First-principles data

## CuAlS2 (space group P63/mmc), -1.2% uniaxial strain along [11-20]
r²SCAN results
cell parameter a: 3.535 angstrom
cell length c: 13.68 angstrom
crystallographic density D_x: 3.496 g/cm³
mean nearest-neighbor separation: 2.199 angstrom
shortest S nearest-neighbour distance: 2.132 angstrom
largest S–ligand distance in the first coordination shell: 2.132 angstrom
measured: unstrained CuAlS2 (I-42d): density = 3.45 g/cm³

## rhombohedral RbSeTl (space group R3m, No. 160)
MS0 results
cell volume per atom: 38.1 A^3/atom

## monoclinic IrO₇Y₃ (space group P2₁/m, No. 11)
r²SCAN results
remark: has imaginary modes; without LO-TO splitting
highest optical phonon frequency at Γ: 774 cm⁻¹

## β-SeSn
r²SCAN results
theoretical E_g^dir: 0.605 eV
measured: SeSn (Pnma): smallest direct gap = 1.3 eV (bulk)